Simulation summary

Q: What does r²SCAN+rVV10 give for monoclinic Zn(OH)2·3H2O in Cc?
A: The volume of the unit cell is 416.6 Å³ and the number of atoms in the cell is 56.

Task: estimate the r²SCAN+rVV10 result for CdGaSbSe in Pmn21.
Answer: volume of the unit cell 227.0 Å³ and number of formula units Z 2